monoclinic Al1 Be1 Ga1 Li2 S5 [C2] was studied in HSE, where its theoretical band gap equals 4.4 eV.
Within HSE06 + spin-orbit coupling, free carriers (electrons) in hexagonal F3 Ga2 O9 P3 [P63/m] is found to have a Seebeck coefficient at 600 K (doping 1e+18 per cm³) of -504 μV/K, a Seebeck coefficient at 600 K (doping 1e+19 per cm³) of -308 μV/K and a Seebeck coefficient at 600 K (doping 1e+20 per cm³) of -132 μV/K.
BaAgTaS4 [P21/m] was studied in r2SCAN+rVV10, where its elastic constant (C44) equals 8.9 GPa, its elastic constant (C55) equals 22.5 GPa, its elastic constant (C66) equals 10.1 GPa, its elastic constant (C15) equals -12.5 GPa, its elastic constant (C25) equals -7.4 GPa and its elastic constant (C35) equals 12.8 GPa.
a (100)-oriented cubic Pt surface [Fm-3m] (top layer Pt, then Pt) was studied in r²SCAN, where its work function equals 5.8 eV. In the lab, it shows a work function of 5.8 eV (single crystal, (100) face, hex reconstructed surface).
Free carriers (electrons) in rhombohedral Ir3 Sc1 Si7 [R-3c] was studied in HSE06 + spin-orbit coupling, where its Seebeck coefficient at 900 K (doping 1e+18 per cm³) equals -20 μV/K, its Seebeck coefficient at 900 K (doping 1e+19 per cm³) equals -29 μV/K, its Seebeck coefficient at 900 K (doping 1e+20 per cm³) equals -94 μV/K and its Seebeck coefficient at 900 K (doping 1e+21 per cm³) equals -104 μV/K.
Within r²SCAN, rhombohedral Mg2 Y1 Zn9 [R-3m] is found to have a nearest neighbours (Zn–Zn) of 2.55 Å, a nearest neighbours (Mg–Zn) of 2.96 Å and a nearest neighbours (Y–Zn) of 3.01 Å.
tetragonal Al5 N6 Sc1 [P-4m2] (-0.8% biaxial strain in the (110) plane) was studied in r²SCAN, where its lowest optical phonon at the zone centre (negative if imaginary) equals 126.0 cm⁻¹, its mean lattice thermal conductivity at 300 K equals 114.2 W/(m K), its lattice thermal conductivity across the c axis at 300 K equals 146.5 W/(m K), its lattice thermal conductivity along the c axis at 300 K equals 49.67 W/(m K) and its mean lattice thermal conductivity at 300 K with a single isotope of each element equals 114.3 W/(m K).
Within r2SCAN+rVV10, monoclinic Bi6 Pd1 Pt1 [C2/m] is found to have a states at the Fermi level of 0.51 per eV per atom.
Within PET-MAD-S 1.6 (machine-learned potential), WInO4 [Cmmm] (+1% biaxial strain in the (001) plane) is found to have an energy relative to the unstrained cell of 2.739 meV/atom and a mean in-plane stress, positive in tension of 3.755 GPa.
solid hydrogen peroxide (HO) [P41212] was studied in DFT-LDA, where its lowest optical phonon at the zone centre (negative if imaginary) equals 116.2 cm⁻¹.
Within HSE, rhombohedral Np3 O12 Rb2 Zr1 [R-3m] is found to have a theoretical least direct gap of 3.51 eV.
monoclinic C2 Cs1 O6 Sc1 [C2/c] was studied in HSE, where its theoretical band gap equals 5.5 eV.
tetragonal AlInAs2(100) [zincblende (110)]/cubic BN(110) was studied in r2SCAN+rVV10 with HSE06 band edges, where its valence offset (film less substrate) equals 2.73 eV and its conduction offset (film less substrate) equals -1.66 eV.
Within r2SCAN+U, tetragonal Cr2 O5 V1 [I41/amd] (at 300 K) is found to have a frequency below which heat is carried (50%) of 99 cm-1 and a frequency below which heat is carried (90%) of 250 cm-1.
orthorhombic Pd2 Pt3 Zn3 [Immm] was studied in r²SCAN (remark: metallic, and in good metals electrons carry most of the heat), where its bulk over shear modulus equals 3.37, its longitudinal sound speed equals 4.31 km/s, its transverse sound speed equals 1.99 km/s, its mean sound speed equals 2.24 km/s, its Debye temperature equals 274 K and its minimum lattice thermal conductivity equals 0.78 W/(m K).
RuRh2Al3 [P4/mmm] was studied in r²SCAN, where its density of states within about 0.2 eV of the Fermi level equals 0.252 states/eV per atom.
C2/c Bi2Ti4O11(100) on Fd-3m MgIn2S4(100) was studied in r2SCAN+rVV10 with HSE06 band edges, where its valence offset (film less substrate) equals -0.74 eV and its conduction offset (film less substrate) equals 0.09 eV.
Within r2SCAN+rVV10, Cs2K4Zn2O5 [P42/mnm] (no spin) is found to have a bulk modulus of 42 GPa.
A Si-site vacancy in titanite-type CaAlSiO4F was studied in r2SCAN with HSE06 band edges, where its unpaired electrons (charge +3) equals 1, its unpaired electrons (charge +2) equals 0.00, its unpaired electrons (charge +1) equals 1, its unpaired electrons (charge 0) equals 2, its unpaired electrons (charge -2) equals 0.00 and its unpaired electrons (charge -3) equals 1.
The Mössbauer signal from 151Eu nuclei in orthorhombic As6 Eu5 Sn2 [Pbam] was studied in r2SCAN+rVV10, where its mean isomer shift against EuF3 equals -10.0 mm/s.
Within HSE, trigonal Br9 Ce1 Cs3 Na2 [P-3m1] is found to have a theoretical least direct gap of 1.40 eV, a theoretical band gap with spin-orbit coupling of 1.14 eV and a theoretical least direct gap with spin-orbit coupling of 1.14 eV.
Within r²SCAN, orthorhombic Ag3 Sr4 Zn1 [Pmm2] is found to have an elastic constant (C11) of 39.7 GPa, an elastic constant (C12) of 23.8 GPa, an elastic constant (C13) of 21.6 GPa, an elastic constant (C22) of 48.7 GPa, an elastic constant (C23) of 24.1 GPa and an elastic constant (C33) of 35.6 GPa.
orthorhombic H10 Mg3 Rb4 [Cmce] was studied in r²SCAN, where its isochoric specific heat at 298 K equals 0.592 J/(g K).
Within r²SCAN, hexagonal Au15 Pd1 [P-6m2] is found to have a unscreened plasma energy of free electrons of 7.70 eV, a lowest plasmon of 22.42 eV, a plasmonic quality −ε1/ε2 at 633 nm of 1.3, a sunlight absorbed by an opaque piece of 24 %, a daylight through a 10 nm film of 41 % and a width of hyperbolic range of 0.00 eV.
monoclinic Ge3 Y3 Zn1 [C2/m] was studied in r²SCAN, where its magnetisation equals 0.029 T and its spin polarisation at Fermi level equals -2 %.
Within r2SCAN+rVV10, a (30-1)-oriented monoclinic Se1 Te1 Zn2 surface [Cm] (top layer ZnTeSe (out of Zn3Te2Se2), then Zn, from the bulk band edges) is found to have a surface electron affinity of 3.9 eV.
monoclinic Os1 Rh1 Te2 Th4 [P2/m] was studied in r2SCAN+rVV10, where its field gradient Vzz (Rh) equals -6.91 ×10²¹ V/m² and its field gradient's asymmetry (Rh) equals 0.03.
monoclinic Ir7 V3 [C2/m] was studied in r²SCAN, where its plasma frequency equals 4.12 eV, its rms Fermi velocity equals 3.58 ×10⁵ m/s, its resistivity times mean free path equals 12.0 ×10⁻¹⁶ Ω m², its lowest plasma frequency equals 3.72 eV, its highest plasma frequency equals 4.44 eV and its resistivity times mean free path along best axis equals 9.30 ×10⁻¹⁶ Ω m².
rhombohedral Co1 I3 [R-3] (at 4.5 GPa) was studied in rVV10, where its lowest optical phonon at the zone centre (negative if imaginary) equals 69.16 cm⁻¹.
orthorhombic Ti1 W3 [Immm] was studied in r²SCAN, where its highest mode slope equals 2.0 cm-1/GPa, its highest mode Gruneisen parameter equals 1.68, its least Gruneisen parameter of modes from 50 cm-1 equals 1.08 and its bulk modulus equals 256 GPa.
Within DFT-LDA, F substituting for O in a sheet of H2P2ZrO6 (1 in 18) (remark: doubtful: it includes the strain energy of another functional's geometry) is found to have a substitution energy of 2.9 eV.
hexagonal As1 Br1 Hg3 Se4 [P63mc] was studied in r2SCAN+rVV10, where its highest phonon frequency equals 275 cm-1, its mean phonon frequency equals 113 cm-1, its Debye temperature of the mean phonon frequency equals 217 K, its widest phonon gap equals 37 cm-1, its zero point energy equals 21.0 meV/atom and its isochoric specific heat at 298 K equals 0.202 J/(g K).